At the vdW-DF-C09 level, MgCuAgGeO4 (I-4) (remark: doubtful: the cell and its end members may not have kept one structure) shows an alloy formation enthalpy from the I-4 parent compounds MgAg2GeO4 and MgCu2GeO4 of 0.039 meV atom⁻¹.